Simulation summary

| formula | symmetry | case | experiment | theory | remark | result |
|---|---|---|---|---|---|---|
| Mg₂PdPt₅ | Pbam | - | - | r²SCAN | - | states at the Fermi level per eV per atom of its element (Pd 4d) 0.95; states at the Fermi level per eV per atom of its element (Pt 5d) 1.03 |
| CoGa₂Al₆ | P6̄2m | - | - | r²SCAN | - | nearest neighbours (Co–Al) 2.42 Å; nearest neighbours (Ga–Al) 2.62 Å |
| SrS₃ | Aea2 | - | - | r2SCAN and r2SCAN+rVV10 | - | highest polar longitudinal frequency 483 cm-1 |
| Si₅GeSn₄ | I4̄m2 | at p = 4 GPa | - | GGA-PBEsol | - | lowest optical phonon at the zone centre (negative if imaginary) 50.34 cm⁻¹ |
| Sr₆Ag₂Ga | Fmmm | - | - | r²SCAN | - | nearest neighbours (Sr–Ag) 3.34 Å; nearest neighbours (Sr–Ga) 3.35 Å |
| Ti₄MoC₄N | R3̄m | - | - | OFR2 | - | density of states within about 0.4 eV of the Fermi level 0.338 states/eV per atom |
| La₂TiRh₃Ge₄ | P4̄m2 | - | - | r²SCAN | - | states at the Fermi level 0.68 per eV per atom |
| BiInO₄ | P2/c | - | - | r2SCAN + SOC | The undoped crystal's own electrons and holes change the coefficient by 10 μV/K or more up to 10¹⁹ per cm³ at 300 K, up to 10²⁰ at 600 K and up to 10²¹ at 900 K, and the second set's often at heavier doping and lower temperature too. Those values, of which some even have their sign reversed, hang on the gap, and on giving electrons and holes the same relaxation time. r2SCAN usually makes a gap too narrow. HSE06 gives these bands a gap of 1.16 eV | undoped conductivity over relaxation time (300 K) 0.037 ×10¹⁸ per Ω m s; undoped conductivity over relaxation time (600 K) 1.0 ×10¹⁸ per Ω m s; undoped conductivity over relaxation time (900 K) 3.4 ×10¹⁸ per Ω m s |
| HgSbP | Cm | - | - | r2SCAN+D3(BJ) | - | density of states within about 0.4 eV of the Fermi level 0.135 states/eV per atom; highest zone-centre vibration of the computed cell 353.0 cm⁻¹ |
| Mg(0001)/rock salt-type VC(001) stack | - | - | - | r2SCAN+rVV10 | - | work of separation 1.97 J/m²; work of adhesion (at most twice the metal's surface energy) 1.33 J/m²; contact angle 0 degrees; spacing 2.11 Å |
| Sr₂Pt₂Ge | C2/c | - | - | r²SCAN | - | field gradient Vzz (Sr) 8.34 ×10²¹ V/m²; field gradient's asymmetry (Sr) 0.91; quadrupole coupling size (Sr) 61.5 MHz; highest NQR line (Sr) 9.53 MHz; field gradient Vzz (Ge) -1.97 ×10²¹ V/m² |
| MnTi₃V₂(PO₄)₆ | R3 | - | - | r2SCAN+U and HSE06 | signs depend on the cell's orientation | piezoelectric strain coefficient (d11) 0.7 pC/N; piezoelectric strain coefficient (d14) -0.2 pC/N; piezoelectric strain coefficient (d15) -2.0 pC/N; piezoelectric strain coefficient (d22) -0.2 pC/N; piezoelectric strain coefficient (d31) 0.5 pC/N; piezoelectric strain coefficient (d33) -4.4 pC/N |
| PtGa₁₅Ge₄Sb₈Te₄ | Cm | - | - | r2SCAN+rVV10 | - | shear modulus 28 GPa; Young's modulus 73 GPa |
| Ba₂Mg₂AlGa | Imma | - | - | GGA-PBEsol | - | energy of formation -0.23 eV per atom |
| BaAg₂O₄ | I4₁/a | n-type conduction | - | HSE06 + SOC | The electrons are so heavy that they may hop rather than move in bands, which the calculation assumes | Seebeck coefficient at 600 K (doping 1e+18 per cm³) -810 μV/K; Seebeck coefficient at 600 K (doping 1e+19 per cm³) -611 μV/K; Seebeck coefficient at 600 K (doping 1e+20 per cm³) -413 μV/K; Seebeck coefficient at 600 K (doping 1e+21 per cm³) -215 μV/K |
| Pr2O2S | P-3m1 | electrons | - | HSE | - | Seebeck coefficient at 300 K (doping 1e+18 per cm³) -494 μV/K; Seebeck coefficient at 300 K (doping 1e+19 per cm³) -299 μV/K; Seebeck coefficient at 300 K (doping 1e+20 per cm³) -125 μV/K; Seebeck coefficient at 300 K (doping 1e+21 per cm³) -33 μV/K |
| C₁₀H₁₀CdCl₄N₂ | C2/c | - | - | r2SCAN+rVV10 | - | mean Bader charge (N) -1.36 e; mean Bader charge (H) 0.23 e; mean Bader charge (Cd) 1.22 e; mean Bader charge (C) 0.20 e; mean Bader charge (Cl) -0.71 e |
| Zn₂SiSe₄ | I4̄2m | temperature: 600, carriers: holes, doping: 19 | - | phonons at Γ and the response to a field (r2SCAN+rVV10) | - | static permittivity, as AMSET was given it 8.9; polar phonon's effective energy 28 meV |
| Sc₃PdAu₂ | P4/mmm | - | - | r²SCAN | - | field gradient Vzz (Pd) -0.44 ×10²¹ V/m²; field gradient's asymmetry (Pd) 0.00; quadrupole coupling size (Pd) 6.96 MHz; highest NQR line (Pd) 2.09 MHz |
| SbPbF₇ | P1̄ | lead-site indium (In_Pb), 1 of 4 replaced | - | rVV10 | - | substitution energy 1.67 eV |
| Y₂BiO₂(001)/Zn₂SnO₄(001) [spinel (100)] | - | - | - | r2SCAN+rVV10 | - | shortest distance across 2.21 Å; interface dipole 0.665 eV |
| Al6BP7 | R3m | - | - | r²SCAN | - | energy of formation -0.58 eV per atom |
| InGeSb₂ | R3̄m | at the lattice parameters of InSnSb₂ | - | r²SCAN | - | lowest optical phonon at the zone centre (negative if imaginary) 38.90 cm⁻¹ |
| defect chalcopyrite HgGa₂Se₄ | I4̄ | - | band gap = 1.95 eV (single crystal, photoelectric measurements) | G0W0 from r2SCAN | - | calculated band gap by G0W0 2.13 eV |
| double perovskite Ba2NiMoO6 | Fm-3m | - | - | r2SCAN+rVV10 | - | net moment 0.00 μB per atom |
| hexagonal GeSb₄Te₇ | P3̄m1 | uniaxial strain ∥ [11̄00]: +2.4%, transverse dimensions constant | - | r2SCAN+rVV10 | - | lowest optical phonon at the zone centre (negative if imaginary) -38.79 cm⁻¹ |
| Ba₄LaPt₃O₁₂ | C2/m | - | - | HSE | - | calculated gap of one spin 3.84 eV |
| K3YNb2O8 | P-3m1 | - | - | r²SCAN | - | calculated band gap 4.88 eV |
| ZrMn₂B₂ | I4/mmm | neutral native boron interstitial (Bᵢ), 25 atoms per supercell | - | HSE | - | density of states within about 0.4 eV of the Fermi level 0.347 states/eV per atom; spin polarisation near the Fermi level -12.87 %; net spin moment of the cell 24.52 μB; largest spin moment on one atom 2.973 μB |
| paracostibite CoSbS | - | - | - | r²SCAN | - | elastic constant (C11) 274 GPa; elastic constant (C12) 49.3 GPa; elastic constant (C13) 48.3 GPa; elastic constant (C22) 225 GPa; elastic constant (C23) 49.9 GPa; elastic constant (C33) 257 GPa |
| V3Cr3Ga2 | Pmm2 | - | - | r²SCAN | - | density 6.90 g/cm³ |
| Dy3Ag4Sn4 | Immm | - | - | r²SCAN | - | unscreened plasma energy of free electrons 3.02 eV; least unscreened plasma energy over polarisations 2.18 eV; lowest plasmon 12.76 eV; sunlight absorbed by an opaque piece 49 %; daylight through a 10 nm film 24 %; width of hyperbolic range 0.00 eV |